{"formula": "Rb2PdH2", "sg": "I4/mmm", "xc": "HSE", "unit cell volume [Å³]": 243.5, "number of atoms in the cell": 10}
{"formula": "MgP4", "sg": "P21/c", "xc": "PET-MAD-S 1.6 (machine-learned potential)", "volume of the unit cell (10 atoms) [Å³]": 197.8, "volume per atom [Å³]": 19.78}